Calculated properties

compound & symmetry & method & remark & net moment per formula unit [μB] \\
\hline
CsLi2P & R-3m & r2SCAN & - & 0.00 \\
corundum-type Ti$_2$O$_3$ & - & optB86b-vdW & - & 0.00 \\
Hg3O2(SO4) & P31 & r2SCAN+rVV10 & - & 0.00 \\
LaNi$_4$Ru & P$\bar{6}$2m & r2SCAN & - & 1.30 \\
SnGe$_2$As$_3$ & P$\bar{3}$m1 & r2SCAN+rVV10 & - & 0.00 \\
Mg$_2$SnGeN$_4$ & Pc & r2SCAN & - & 0.00 \\
cubic Laves phase CeAl$_2$ & - & RPBE & - & 0.97 \\
Zn2GeO4 & R-3 & HSE06 & - & 0.00 \\
Sr$_2$W$_2$N$_5$ & C2/m & r2SCAN & - & 0.00 \\
Sr$_2$CuRuO$_6$ & Cm & r2SCAN & the magnetic order is undecided & 0.00 \\
Hf3InC & Pm-3m & r2SCAN & - & 0.00 \\
Y$_2$MnPt$_4$Al$_3$ & P$\bar{4}$m2 & r2SCAN & - & 0.00 \\